Simulation summary

DFT (r2SCAN) gives Al₃GaIn₂N₆ (P31m, #157) a volume of the unit cell (Z = 1) of 146.4 Å³.
DFT (PBE) gives TaNaN₂ (R-3m, #166) a unit cell volume (hexagonal axes, Z = 3) of 145.8 Å³.
rev-vdW-DF2 gives Sc₂Se₂S (R3m, #160) a unit cell volume (hexagonal axes) of 345.9 Å³ and a number of formula units Z of 3.
DFT (r2SCAN) gives VPb₂O₂F₅ (P-1, #2) a volume of the conventional unit cell of 288.6 Å³, a number of formula units Z of 2 and a volume per atom of 14.43 Å³.